Computed values

r²SCAN+U gives NaCoRuCl6 in C2 a Na RMS displacement per axis at 0 K of 0.077 angstrom, a Co RMS displacement per axis at 0 K of 0.050 angstrom, a Ru RMS displacement per axis at 0 K of 0.039 angstrom and a Cl RMS displacement per axis at 0 K of 0.059 angstrom.

DFT (r2SCAN) gives the (110) surface plane of orthorhombic NaFe2GeN in Cmcm, #63 a workfunction of 3.14 eV.